{"formula": "intermetallic NiAgGaAl", "sg": "F-43m, cubic", "xc": "optB88-vdW", "E_f [eV per atom]": -0.12}
{"formula": "intermetallic V2Rh2Pd", "sg": "P4/mbm, tetragonal", "xc": "DFT-r2SCAN", "E_f [eV per atom]": -0.30}
{"formula": "Dy3Ga5O12", "sg": "Ia-3d", "xc": "r2SCAN+D3", "E_f [eV per atom]": -2.88}
{"formula": "AlCdSbTe", "sg": "Pmn21, orthorhombic", "xc": "r2SCAN+rVV10", "E_f [eV per atom]": -0.37}
{"formula": "intermetallic Ba3Hg10In", "sg": "Immm, orthorhombic", "xc": "DFT-r2SCAN", "E_f [eV per atom]": -0.46}
{"formula": "lead magnesium iron oxide PbMgFe2O6", "sg": "R3, rhombohedral", "xc": "r2SCAN+U", "E_f [eV per atom]": -1.76}
{"formula": "intermetallic Ta3NbAu6", "sg": "Amm2, orthorhombic", "xc": "DFT-HSE06", "E_f [eV per atom]": -0.06}
{"formula": "Sn4Se3S", "sg": "Pmn21, orthorhombic", "xc": "r2SCAN+rVV10", "E_f [eV per atom]": -0.43}